DFT results

rhombohedral AuPd3Sb8 in R-3, #148 by r²SCAN => reflectance (λ = 450 nm) 64 %, reflectance (λ = 550 nm) 63 %, reflectance (λ = 633 nm) 63 %, reflectance (λ = 650 nm) 62 %
rhombohedral Cu15Rh2Sr2 in R-3m, #166 by r²SCAN => reflectance (λ = 450 nm) 58 %, reflectance (λ = 550 nm) 63 %, reflectance (λ = 633 nm) 62 %, reflectance (λ = 650 nm) 63 %
orthorhombic Bi4PtRhBa2 in Amm2, #38 by r2SCAN+rVV10 => reflectance (λ = 450 nm) 42 %, reflectance (λ = 550 nm) 45 %, reflectance (λ = 633 nm) 49 %, reflectance (λ = 650 nm) 50 %
TiAg2Zn4 in Cmmm by r²SCAN => reflectance (λ = 450 nm) 68 %, reflectance (λ = 550 nm) 62 %, reflectance (λ = 633 nm) 66 %, reflectance (λ = 650 nm) 66 %